Calculated properties

Zn4InGaO7 (space group P63/mmc) (-1.2% biaxial strain in the (0001) plane) was studied in DFT-PBEsol (remark: doubtful), where its average ε∞ equals 4.772 and its n∞ (orientational average) equals 2.184.
Within r²SCAN+D3(BJ), monoclinic BaSrLaTaO6 (space group Cm) is found to have an average ε∞ of 4.221 and a n∞ (orientational average) of 2.055.
Within r²SCAN+D3(BJ)-ATM, monoclinic CdZnSSe (space group Cm) is found to have an average ε∞ of 5.948 and a n∞ (orientational average) of 2.439.
orthorhombic K2Ca2I5Br (space group Amm2) was studied in DFT-PBEsol, where its average ε∞ equals 3.644 and its n∞ (orientational average) equals 1.909.
Within r²SCAN+D3(BJ)-ATM, tetragonal Lu2Si2O7 (space group P43212) is found to have an average ε∞ of 3.289, a n∞ (orientational average) of 1.813 and an extraordinary minus ordinary refractive index of -0.014. In the lab, Lu2Si2O7 (C2/m) shows a refractive index of 1.74 (Ce-doped).
Within DFT-PBEsol, In2O3 (space group Pbcn) (remark: doubtful) is found to have an average ε∞ of 5.431 and a n∞ (orientational average) of 2.330. Measurements on In2O3 (Ia-3) find an electronic permittivity of 4.5 and a refractive index of 2.043 (single crystal, at 800 nm).
tetragonal K2NaLiSe2 (space group P-4m2) was studied in r²SCAN+D4, where its average ε∞ equals 3.603, its n∞ (orientational average) equals 1.898 and its extraordinary minus ordinary refractive index equals -0.017.
Within DFT-PBEsol, monoclinic Cs2RbKClF3 (space group Pm) is found to have an average ε∞ of 2.297 and a n∞ (orientational average) of 1.516.